Simulation summary

intermetallic Sr4RhZn3 in #25 / r²SCAN / plasma frequency ωp 3.2 eV / r.m.s. band velocity at the Fermi level 0.45 ×10⁶ m/s / logarithmic moment ωln of the Eliashberg function 8.7 meV / ħω̄_2 11 meV / λ⟨ω²⟩ 42 meV² / phonon energy at 50% of the integrated e-ph coupling strength λ 9.5 meV
copper germanium telluride in #44 / PBEsol + SOC / plasma frequency ωp 1.5 eV / r.m.s. band velocity at the Fermi level 0.39 ×10⁶ m/s / electronic density of states N(EF) for both spin directions 0.15 per eV per atom / electron-phonon coupling strength 0.15 / transport e-ph coupling strength (λtr) 0.15 / phonon energy ħω where cumulative λtr(ω) reaches λtr/2 7.2 meV